Within r2SCAN + spin-orbit coupling, holes in AgCuCdGeSe4 in I-4 (remark: The undoped crystal's own electrons and holes change the coefficient by 10 μV/K or more up to 10¹⁸ per cm³ at 300 K, up to 10¹⁹ at 600 K and up to 10²⁰ at 900 K, and the second set's often at heavier doping and lower temperature too. Those values, of which some even have their sign reversed, hang on the gap, and on giving electrons and holes the same relaxation time. r2SCAN usually makes a gap too narrow. HSE06 gives these bands a gap of 0.76 eV) is found to have a 900 K Seebeck coefficient when doped to 1e+18 carriers per cubic centimeter of -75 μV K⁻¹, a 900 K Seebeck coefficient when doped to 1e+19 carriers per cubic centimeter of -5 μV K⁻¹, a 900 K Seebeck coefficient when doped to 1e+20 carriers per cubic centimeter of 280 μV K⁻¹ and a 900 K Seebeck coefficient when doped to 1e+21 carriers per cubic centimeter of 161 μV K⁻¹.
Within r2SCAN + spin-orbit coupling, holes in BiAl2As in I-42d (remark: The undoped crystal's own electrons and holes change the coefficient by 10 μV/K or more up to 10¹⁸ per cm³ at 900 K, and the second set's often at heavier doping and lower temperature too. Those values hang on the gap, and on giving electrons and holes the same relaxation time. r2SCAN usually makes a gap too narrow. HSE06 gives these bands a gap of 1.08 eV) is found to have a 900 K Seebeck coefficient when doped to 1e+18 carriers per cubic centimeter of 556 μV K⁻¹, a 900 K Seebeck coefficient when doped to 1e+19 carriers per cubic centimeter of 419 μV K⁻¹, a 900 K Seebeck coefficient when doped to 1e+20 carriers per cubic centimeter of 234 μV K⁻¹ and a 900 K Seebeck coefficient when doped to 1e+21 carriers per cubic centimeter of 93 μV K⁻¹.
Within r2SCAN + spin-orbit coupling, electrons in ZnMg4Se5 in R3m is found to have a 900 K Seebeck coefficient when doped to 1e+18 carriers per cubic centimeter of -444 μV K⁻¹, a 900 K Seebeck coefficient when doped to 1e+19 carriers per cubic centimeter of -251 μV K⁻¹ and a 900 K Seebeck coefficient when doped to 1e+20 carriers per cubic centimeter of -84 μV K⁻¹.
Within r2SCAN + spin-orbit coupling, holes in HoB2C2 in P4/mbm (remark: The undoped crystal's own electrons and holes change the coefficient by 10 μV/K or more up to 10²¹ per cm³ at 300 K, up to 10²¹ at 600 K and up to 10²¹ at 900 K, and the second set's often at heavier doping and lower temperature too. Those values, of which some even have their sign reversed, hang on the overlap, and on giving electrons and holes the same relaxation time. r2SCAN can close a real gap. In the DFT code and without spin-orbit coupling, HSE06 gives these bands no gap) is found to have a 900 K Seebeck coefficient when doped to 1e+18 carriers per cubic centimeter of -13 μV K⁻¹, a 900 K Seebeck coefficient when doped to 1e+19 carriers per cubic centimeter of -13 μV K⁻¹, a 900 K Seebeck coefficient when doped to 1e+20 carriers per cubic centimeter of -13 μV K⁻¹ and a 900 K Seebeck coefficient when doped to 1e+21 carriers per cubic centimeter of -14 μV K⁻¹.
Within HSE06 + spin-orbit coupling, holes in Rh2LiSi2 in P4/mbm is found to have a 900 K Seebeck coefficient when doped to 1e+18 carriers per cubic centimeter of 3 μV K⁻¹, a 900 K Seebeck coefficient when doped to 1e+19 carriers per cubic centimeter of 3 μV K⁻¹, a 900 K Seebeck coefficient when doped to 1e+20 carriers per cubic centimeter of 3 μV K⁻¹ and a 900 K Seebeck coefficient when doped to 1e+21 carriers per cubic centimeter of 5 μV K⁻¹.
Holes in Bi2O6Se in Ccce was studied in r2SCAN + spin-orbit coupling, where its 900 K Seebeck coefficient when doped to 1e+18 carriers per cubic centimeter equals 788 μV K⁻¹, its 900 K Seebeck coefficient when doped to 1e+19 carriers per cubic centimeter equals 590 μV K⁻¹, its 900 K Seebeck coefficient when doped to 1e+20 carriers per cubic centimeter equals 392 μV K⁻¹ and its 900 K Seebeck coefficient when doped to 1e+21 carriers per cubic centimeter equals 196 μV K⁻¹.
Electrons in hafnium selenite in P2_1/c was studied in r2SCAN + spin-orbit coupling, where its 900 K Seebeck coefficient when doped to 1e+18 carriers per cubic centimeter equals -728 μV K⁻¹, its 900 K Seebeck coefficient when doped to 1e+19 carriers per cubic centimeter equals -529 μV K⁻¹, its 900 K Seebeck coefficient when doped to 1e+20 carriers per cubic centimeter equals -334 μV K⁻¹ and its 900 K Seebeck coefficient when doped to 1e+21 carriers per cubic centimeter equals -155 μV K⁻¹.
Holes in ZrNbO4F in P2221 was studied in HSE06 + spin-orbit coupling, where its 900 K Seebeck coefficient when doped to 1e+18 carriers per cubic centimeter equals 794 μV K⁻¹, its 900 K Seebeck coefficient when doped to 1e+19 carriers per cubic centimeter equals 596 μV K⁻¹, its 900 K Seebeck coefficient when doped to 1e+20 carriers per cubic centimeter equals 398 μV K⁻¹ and its 900 K Seebeck coefficient when doped to 1e+21 carriers per cubic centimeter equals 210 μV K⁻¹.
Electrons in TaMgLaBaO6 in F-43m was studied in r2SCAN + spin-orbit coupling (remark: The electrons are so heavy that they may hop rather than move in bands, which the calculation assumes), where its 900 K Seebeck coefficient when doped to 1e+18 carriers per cubic centimeter equals -925 μV K⁻¹, its 900 K Seebeck coefficient when doped to 1e+19 carriers per cubic centimeter equals -727 μV K⁻¹, its 900 K Seebeck coefficient when doped to 1e+20 carriers per cubic centimeter equals -529 μV K⁻¹ and its 900 K Seebeck coefficient when doped to 1e+21 carriers per cubic centimeter equals -330 μV K⁻¹.
Holes in In7Pt3 in Im-3m was studied in r2SCAN + spin-orbit coupling (remark: The undoped crystal's own electrons and holes change the coefficient by 10 μV/K or more up to 10²¹ per cm³ at 300 K, up to 10²¹ at 600 K and up to 10²¹ at 900 K, and the second set's often at heavier doping and lower temperature too. Those values, of which some even have their sign reversed, hang on the overlap, and on giving electrons and holes the same relaxation time. HSE06 gives these bands no gap), where its 900 K Seebeck coefficient when doped to 1e+18 carriers per cubic centimeter equals -2 μV K⁻¹, its 900 K Seebeck coefficient when doped to 1e+19 carriers per cubic centimeter equals -2 μV K⁻¹, its 900 K Seebeck coefficient when doped to 1e+20 carriers per cubic centimeter equals -2 μV K⁻¹ and its 900 K Seebeck coefficient when doped to 1e+21 carriers per cubic centimeter equals -6 μV K⁻¹.
Electrons in LaInGeS4 in P21 was studied in HSE06 + spin-orbit coupling, where its 900 K Seebeck coefficient when doped to 1e+18 carriers per cubic centimeter equals -684 μV K⁻¹, its 900 K Seebeck coefficient when doped to 1e+19 carriers per cubic centimeter equals -486 μV K⁻¹, its 900 K Seebeck coefficient when doped to 1e+20 carriers per cubic centimeter equals -289 μV K⁻¹ and its 900 K Seebeck coefficient when doped to 1e+21 carriers per cubic centimeter equals -101 μV K⁻¹.
Within r2SCAN + spin-orbit coupling, holes in BeAs2 in C2/c (remark: The undoped crystal's own electrons and holes change the coefficient by 10 μV/K or more up to 10¹⁸ per cm³ at 600 K and up to 10¹⁹ at 900 K, and the second set's often at heavier doping and lower temperature too. Those values hang on the gap, and on giving electrons and holes the same relaxation time. r2SCAN usually makes a gap too narrow. HSE06 gives these bands a gap of 0.92 eV) is found to have a 900 K Seebeck coefficient when doped to 1e+18 carriers per cubic centimeter of 98 μV K⁻¹, a 900 K Seebeck coefficient when doped to 1e+19 carriers per cubic centimeter of 339 μV K⁻¹, a 900 K Seebeck coefficient when doped to 1e+20 carriers per cubic centimeter of 225 μV K⁻¹ and a 900 K Seebeck coefficient when doped to 1e+21 carriers per cubic centimeter of 93 μV K⁻¹.
Within HSE06 + spin-orbit coupling, holes in SnCuLa3Se7 in P6_3 is found to have a 900 K Seebeck coefficient when doped to 1e+18 carriers per cubic centimeter of 660 μV K⁻¹, a 900 K Seebeck coefficient when doped to 1e+19 carriers per cubic centimeter of 462 μV K⁻¹, a 900 K Seebeck coefficient when doped to 1e+20 carriers per cubic centimeter of 266 μV K⁻¹ and a 900 K Seebeck coefficient when doped to 1e+21 carriers per cubic centimeter of 88 μV K⁻¹.
Within r2SCAN + spin-orbit coupling, holes in Bi2TeS2 in R3m (remark: The undoped crystal's own electrons and holes change the coefficient by 10 μV/K or more up to 10¹⁸ per cm³ at 300 K, up to 10¹⁹ at 600 K and up to 10²⁰ at 900 K, and the second set's often at heavier doping and lower temperature too. Those values, of which some even have their sign reversed, hang on the gap, and on giving electrons and holes the same relaxation time. r2SCAN usually makes a gap too narrow. HSE06 gives these bands a gap of 0.31 eV) is found to have a 900 K Seebeck coefficient when doped to 1e+18 carriers per cubic centimeter of -43 μV K⁻¹, a 900 K Seebeck coefficient when doped to 1e+20 carriers per cubic centimeter of 274 μV K⁻¹ and a 900 K Seebeck coefficient when doped to 1e+21 carriers per cubic centimeter of 157 μV K⁻¹.
Within HSE06 + spin-orbit coupling, electrons in ZnZrS3O12 in R3c is found to have a 900 K Seebeck coefficient when doped to 1e+18 carriers per cubic centimeter of -780 μV K⁻¹, a 900 K Seebeck coefficient when doped to 1e+19 carriers per cubic centimeter of -581 μV K⁻¹, a 900 K Seebeck coefficient when doped to 1e+20 carriers per cubic centimeter of -382 μV K⁻¹ and a 900 K Seebeck coefficient when doped to 1e+21 carriers per cubic centimeter of -181 μV K⁻¹.
Holes in strontium chlorate in Fdd2 was studied in HSE06 + spin-orbit coupling (remark: The holes are so heavy that they may hop rather than move in bands, which the calculation assumes), where its 900 K Seebeck coefficient when doped to 1e+18 carriers per cubic centimeter equals 854 μV K⁻¹, its 900 K Seebeck coefficient when doped to 1e+19 carriers per cubic centimeter equals 656 μV K⁻¹, its 900 K Seebeck coefficient when doped to 1e+20 carriers per cubic centimeter equals 457 μV K⁻¹ and its 900 K Seebeck coefficient when doped to 1e+21 carriers per cubic centimeter equals 258 μV K⁻¹.
Within r2SCAN + spin-orbit coupling, holes in HfBaOS2 in P4/mmm is found to have a 900 K Seebeck coefficient when doped to 1e+18 carriers per cubic centimeter of 812 μV K⁻¹, a 900 K Seebeck coefficient when doped to 1e+19 carriers per cubic centimeter of 615 μV K⁻¹, a 900 K Seebeck coefficient when doped to 1e+20 carriers per cubic centimeter of 418 μV K⁻¹ and a 900 K Seebeck coefficient when doped to 1e+21 carriers per cubic centimeter of 229 μV K⁻¹.
Holes in Sr4CaTe5 in I4/mmm was studied in HSE06 + spin-orbit coupling, where its 900 K Seebeck coefficient when doped to 1e+18 carriers per cubic centimeter equals 597 μV K⁻¹, its 900 K Seebeck coefficient when doped to 1e+19 carriers per cubic centimeter equals 400 μV K⁻¹, its 900 K Seebeck coefficient when doped to 1e+20 carriers per cubic centimeter equals 210 μV K⁻¹ and its 900 K Seebeck coefficient when doped to 1e+21 carriers per cubic centimeter equals 76 μV K⁻¹.
Electrons in brannerite-type cadmium metavanadate was studied in r2SCAN + spin-orbit coupling, where its 900 K Seebeck coefficient when doped to 1e+18 carriers per cubic centimeter equals -863 μV K⁻¹, its 900 K Seebeck coefficient when doped to 1e+19 carriers per cubic centimeter equals -665 μV K⁻¹, its 900 K Seebeck coefficient when doped to 1e+20 carriers per cubic centimeter equals -467 μV K⁻¹ and its 900 K Seebeck coefficient when doped to 1e+21 carriers per cubic centimeter equals -270 μV K⁻¹.
Electrons in GaIn3F6 in Fmmm was studied in HSE06 + spin-orbit coupling, where its 900 K Seebeck coefficient when doped to 1e+18 carriers per cubic centimeter equals -683 μV K⁻¹, its 900 K Seebeck coefficient when doped to 1e+19 carriers per cubic centimeter equals -485 μV K⁻¹, its 900 K Seebeck coefficient when doped to 1e+20 carriers per cubic centimeter equals -290 μV K⁻¹ and its 900 K Seebeck coefficient when doped to 1e+21 carriers per cubic centimeter equals -110 μV K⁻¹.
Within r2SCAN + spin-orbit coupling, electrons in AlY3C3 in Pmma (remark: The undoped crystal's own electrons and holes change the coefficient by 10 μV/K or more up to 10²¹ per cm³ at 300 K, up to 10²¹ at 600 K and up to 10²¹ at 900 K, and the second set's often at heavier doping and lower temperature too. Those values, of which some even have their sign reversed, hang on the overlap, and on giving electrons and holes the same relaxation time. r2SCAN can close a real gap. HSE06 gives these bands no gap) is found to have a 900 K Seebeck coefficient when doped to 1e+18 carriers per cubic centimeter of -2 μV K⁻¹ and a 900 K Seebeck coefficient when doped to 1e+19 carriers per cubic centimeter of -2 μV K⁻¹.
Holes in SrGe4O9 in P321 was studied in r2SCAN + spin-orbit coupling (remark: The holes are so heavy that they may hop rather than move in bands, which the calculation assumes), where its 900 K Seebeck coefficient when doped to 1e+18 carriers per cubic centimeter equals 858 μV K⁻¹, its 900 K Seebeck coefficient when doped to 1e+19 carriers per cubic centimeter equals 659 μV K⁻¹, its 900 K Seebeck coefficient when doped to 1e+20 carriers per cubic centimeter equals 461 μV K⁻¹ and its 900 K Seebeck coefficient when doped to 1e+21 carriers per cubic centimeter equals 261 μV K⁻¹.
Holes in TbCs3F6 in Fm-3m was studied in HSE06, where its 900 K Seebeck coefficient when doped to 1e+18 carriers per cubic centimeter equals 870 μV K⁻¹, its 900 K Seebeck coefficient when doped to 1e+19 carriers per cubic centimeter equals 672 μV K⁻¹, its 900 K Seebeck coefficient when doped to 1e+20 carriers per cubic centimeter equals 473 μV K⁻¹ and its 900 K Seebeck coefficient when doped to 1e+21 carriers per cubic centimeter equals 272 μV K⁻¹.
Holes in indium monosulfide in I4/mmm was studied in r2SCAN + spin-orbit coupling (remark: The undoped crystal's own electrons and holes change the coefficient by 10 μV/K or more up to 10¹⁹ per cm³ at 600 K and up to 10²⁰ at 900 K, and the second set's often at heavier doping and lower temperature too. Those values, of which some even have their sign reversed, hang on the gap, and on giving electrons and holes the same relaxation time. r2SCAN usually makes a gap too narrow. HSE06 gives these bands a gap of 0.63 eV), where its 900 K Seebeck coefficient when doped to 1e+18 carriers per cubic centimeter equals -1 μV K⁻¹, its 900 K Seebeck coefficient when doped to 1e+19 carriers per cubic centimeter equals 89 μV K⁻¹, its 900 K Seebeck coefficient when doped to 1e+20 carriers per cubic centimeter equals 225 μV K⁻¹ and its 900 K Seebeck coefficient when doped to 1e+21 carriers per cubic centimeter equals 110 μV K⁻¹.